{"compound": "C22H12N2O2S", "space_group": "P-1", "system": "at a pressure of 2 GPa", "method": "HSE06+D3(BJ)", "remark": "doubtful", "hole effective mass (harmonic mean over directions) [m_e]": 4.789}
{"compound": "Al2 In1 N5 Sc2", "space_group": "R3m", "method": "PBEsol", "hole effective mass (harmonic mean over directions) [m_e]": 0.623, "GH [GPa]": 141.9, "Hill Young's modulus EH [GPa]": 350.3, "C11 [GPa]": 425.7, "C12 [GPa]": 134.4}
{"compound": "Rb2PdH6", "space_group": "Fm-3m", "system": "+0.5% biaxial strain in the (001) plane", "method": "mBJ", "remark": "doubtful", "hole effective mass (harmonic mean over directions) [m_e]": 4.544}
{"compound": "Ag1 As1 Cd1 S4", "space_group": "I-4", "method": "PBEsol", "hole effective mass (harmonic mean over directions) [m_e]": 0.841, "GH [GPa]": 11.76, "Hill Young's modulus EH [GPa]": 31.16, "C11 [GPa]": 40.12, "C12 [GPa]": 17.99}
{"compound": "Cs2AuBr", "space_group": "R-3m", "method": "r2SCAN", "remark": "doubtful", "hole effective mass (harmonic mean over directions) [m_e]": 3.148}
{"compound": "Ag1 Cd1 P1 S4", "space_group": "I-4", "method": "PBEsol", "hole effective mass (harmonic mean over directions) [m_e]": 0.738}
{"compound": "Ba1 K2 Mn1 O8 V2", "space_group": "P-3m1", "method": "PBEsol", "remark": "doubtful", "hole effective mass (harmonic mean over directions) [m_e]": 6.751}
{"compound": "Ba3 S1 Se1 Te1", "space_group": "P2/c", "system": "periodic 2/2 multilayer", "method": "r2SCAN", "hole effective mass (harmonic mean over directions) [m_e]": 0.591}
{"compound": "Se3 Sn4 Te1", "system": "freestanding sheet", "method": "GLLB-SC", "hole effective mass (harmonic mean over directions) [m_e]": 0.207}
{"compound": "C28H26Sn2", "space_group": "P-1", "method": "rVV10", "remark": "doubtful", "hole effective mass (harmonic mean over directions) [m_e]": 2.887}
{"compound": "α-UCdO4", "system": "+4.5% (0001) biaxial strain", "method": "mBEEF", "hole effective mass (harmonic mean over directions) [m_e]": 2.282, "E_strain [meV per atom]": 24.81, "mean in-plane stress σ∥ (positive = tensile) [GPa]": 6.479}
{"compound": "Hg1 O2 Zn1", "space_group": "R-3m", "system": "-1.6% (10-10) biaxial strain", "method": "PBEsol", "remark": "doubtful: a label or description may not fit the structure that was computed", "hole effective mass (harmonic mean over directions) [m_e]": 1.114, "E_strain [meV per atom]": 5.043, "mean in-plane stress σ∥ (positive = tensile) [GPa]": -3.043}
{"compound": "Ge1 In2 Mg1 N4", "space_group": "I-42m", "method": "MGGAC", "hole effective mass (harmonic mean over directions) [m_e]": 0.377}
{"compound": "Hf1 La2 Ni1 O6", "space_group": "R-3", "method": "PBEsol", "remark": "not the ground state; doubtful", "hole effective mass (harmonic mean over directions) [m_e]": 0.998}
{"compound": "Ag2 Cl6 Na1 Y1", "space_group": "R3", "method": "PBEsol", "hole effective mass (harmonic mean over directions) [m_e]": 1.602, "GH [GPa]": 7.09, "Hill Young's modulus EH [GPa]": 19.89, "C11 [GPa]": 43.46, "C12 [GPa]": 29.45}
{"compound": "RbLaO2", "space_group": "R-3m", "method": "WC", "hole effective mass (harmonic mean over directions) [m_e]": 1.254}
{"compound": "Hg1 Pb3 S2 Te2", "space_group": "P3m1", "method": "r2SCAN", "remark": "doubtful: the gap is so narrow that the bands may be inverted", "hole effective mass (harmonic mean over directions) [m_e]": 0.592}
{"compound": "B1 Ga1 N2", "space_group": "Aem2", "method": "rSCAN", "remark": "doubtful", "hole effective mass (harmonic mean over directions) [m_e]": 1.192}
{"compound": "Al6 Fe3 Hf1 Ti2", "space_group": "Imm2", "method": "r2SCAN", "remark": "doubtful", "hole effective mass (harmonic mean over directions) [m_e]": 0.748}
{"compound": "Bi1 Br6 Cs2 In1", "space_group": "Fm-3m", "system": "+1% (001) biaxial strain", "method": "r2SCAN", "hole effective mass (harmonic mean over directions) [m_e]": 0.093, "E_strain [meV per atom]": 0.922, "mean in-plane stress σ∥ (positive = tensile) [GPa]": 0.403}
{"compound": "Ag2MgCl2Br2", "space_group": "Cmmm", "method": "vdW-DF2", "remark": "doubtful", "hole effective mass (harmonic mean over directions) [m_e]": 0.712}
{"compound": "MgZn3Ge2O8", "space_group": "R-3m", "method": "HSE06", "hole effective mass (harmonic mean over directions) [m_e]": 1.177}
{"compound": "Na3 Se4 Ta1", "space_group": "I-42m", "method": "PBEsol", "hole effective mass (harmonic mean over directions) [m_e]": 1.710, "GH [GPa]": 3.74, "Hill Young's modulus EH [GPa]": 10.56, "C11 [GPa]": 26.84, "C12 [GPa]": 17.49, "C13 [GPa]": 17.49}
{"compound": "Mn4Si7", "space_group": "P-4c2", "system": "-0.8% uniaxial strain along [001]", "method": "PBEsol", "hole effective mass (harmonic mean over directions) [m_e]": 1.870, "E_strain [meV per atom]": 0.844, "uniaxial stress (+ tensile, − compressive) [GPa]": -2.929}